AlSiCN [R3m, rhombohedral], temperature: 300, grain: 20 / Boltzmann equation in r2SCAN / mean lattice thermal conductivity at 300 K by the Boltzmann equation in r2SCAN: 258.96 W/(m K) / lattice thermal conductivity in its worst direction at 300 K by the Boltzmann equation in r2SCAN: 220.38 W/(m K) / ratio of the best direction's lattice thermal conductivity to the worst's at 300 K by the Boltzmann equation in r2SCAN: 1.26 / mean width of the phonons, as a share of their frequency, at 300 K by the Boltzmann equation in r2SCAN: 0.16 % / share of the lattice thermal conductivity that is tunnelling between modes at 300 K by the Boltzmann equation in r2SCAN: 0.21 % / mean lattice thermal conductivity in r2SCAN at 300 K in grains of 20 nm: 32.2 W/(m K)
beta-tellurium trioxide, temperature: 300, grain: 20 / Boltzmann equation in r2SCAN / mean lattice thermal conductivity at 300 K by the Boltzmann equation in r2SCAN: 59.92 W/(m K) / lattice thermal conductivity in its worst direction at 300 K by the Boltzmann equation in r2SCAN: 50.52 W/(m K) / ratio of the best direction's lattice thermal conductivity to the worst's at 300 K by the Boltzmann equation in r2SCAN: 1.56 / mean width of the phonons, as a share of their frequency, at 300 K by the Boltzmann equation in r2SCAN: 0.66 % / share of the lattice thermal conductivity that is tunnelling between modes at 300 K by the Boltzmann equation in r2SCAN: 0.79 % / mean lattice thermal conductivity in r2SCAN at 300 K in grains of 20 nm: 12.4 W/(m K)